Rh7Ti (space group Fm-3m) / r²SCAN-L / average DOS within approximately ±0.4 eV of the Fermi level: 1.018 states/eV per atom
GeSiC3 (space group Cm) / GFN1-xTB (tight binding) / average DOS within approximately ±0.4 eV of the Fermi level: 0.075 states/eV per atom
Hf4CN2 (space group I-4m2) / GGA-PBEsol / average DOS within approximately ±0.4 eV of the Fermi level: 0.480 states/eV per atom
Pt2NiAl3 (space group R3m) / OFR2 / average DOS within approximately ±0.4 eV of the Fermi level: 0.509 states/eV per atom